Simulation summary

Task: estimate the PET-OMAD-S (machine-learned potential) result for rhombohedral Pb3CdS2Se2 (space group R3m).
Answer: unit cell volume (hexagonal axes, Z = 3) 609.6 Å³